First-principles data

With MACE-MPA-0 (machine-learned potential), we obtain for VWZr2C4 (space group R-3m) a Voigt–Reuss–Hill shear modulus of 170.8 GPa, a Hill-averaged Young's modulus of 432.6 GPa, an elastic tensor component C11 of 508.8 GPa, an elastic tensor component C12 of 173.2 GPa, an elastic tensor component C13 of 228.1 GPa and an elastic tensor component C33 of 506.9 GPa. With r²SCAN, we obtain for La2Rh5B4 (space group Fmmm) an ε_2^inter(0.5 eV) of 34, an ε_2^inter(0.75 eV) of 29, an ε_2^inter(1 eV) of 33, an ε_2^inter(1.25 eV) of 29, an ε_2^inter(1.5 eV) of 26 and an ε_2^inter(2 eV) of 20. With PET-OMAD-S (machine-learned potential), we obtain for Nb2WMo3 (space group Cmm2) a lowest zone-center optical phonon frequency (negative if imaginary) of 60.57 cm⁻¹. Calculations on Sr3CdRhO6 (space group R-3c) with HSE06 yield a calculated energy gap of 1.4 eV.